| crystal | symmetry | case | method | frequency at 50% cumulative lattice thermal conductivity [cm-1] | frequency at 90% cumulative lattice thermal conductivity [cm-1] |
|---|---|---|---|---|---|
| GaLaOSe2 | No. 29 | at 600 K | r²SCAN | 48 | 214 |